Computed values

monoclinic SnGeO2 in P21 was studied in rev-vdW-DF2, where its conventional cell volume equals 131.5 Å³ and its number of formula units Z equals 2.

Within DFT (PBEsol), cubic barium iron hydride (Ba2FeH6) in Fm-3m is found to have a conventional cell volume of 470.0 Å³, a number of formula units Z of 4 and a volume per atom of 13.05 Å³.

Within SCAN, tetragonal indium gallium antimonide (In2GaSb3) in I-4m2 is found to have a conventional cell volume (Z = 2) of 392.1 Å³.

Within r2SCAN+rVV10, monoclinic lithium magnesium arsenide (Li2MgAs2) in Cm is found to have a conventional cell volume (Z = 4) of 361.0 Å³.